Computed values

Formula & Symmetry & Theory & Remark & Result \\
\hline
In3Ga5NAs7 & P1 & r²SCAN & - & unit cell volume 343.0 Å³; number of formula units Z 1; volume per atom 21.44 Å³ \\
CuC₂S₂O₆F₆ & P-1 & r²SCAN+U+rVV10 & - & unit cell volume (17 atoms) 207.9 Å³ \\
SrTiGeO₅ & P2₁/c & r²SCAN & - & unit cell volume (Z = 4) 409.3 Å³ \\
B₃PAsSb & Imm2 & vdW-DF & - & unit cell volume (12 atoms) 183.7 Å³ \\
H₄B₂O₄ & P2₁/c & RPBE & it relaxed far from the starting structure & unit cell volume 549.2 Å³; number of formula units Z 4; volume per atom 13.73 Å³ \\
Fe₄CoNi₃ & I4/mmm & SevenNet-0 (machine-learned potential) & - & unit cell volume (Z = 2) 180.8 Å³; volume per atom 11.30 Å³ \\
L21 Ni₂HfSn & - & BEEF-vdW & - & unit cell volume 250.6 Å³; number of atoms in the cell 16; volume per atom 15.66 Å³ \\
Ta₄AuHgC₂ & P-6m2 & r²SCAN & - & unit cell volume 120.9 Å³; number of formula units Z 1; volume per atom 15.11 Å³ \\
Fe & Fm-3m & PET-OMat-S (machine-learned potential) & - & unit cell volume 41.32 Å³; number of atoms in the cell 4 \\
WBO3 & R-3c & r²SCAN & - & unit cell volume (hexagonal axes, 30 atoms) 300.9 Å³ \\
LiHoS₂ & R-3m & GGA-PBE & - & unit cell volume (hexagonal axes) 243.1 Å³; number of formula units Z 3; volume per atom 20.26 Å³ \\
MnCo₂B₃ & P2₁2₁2₁ & r²SCAN & - & unit cell volume 189.4 Å³; number of formula units Z 4 \\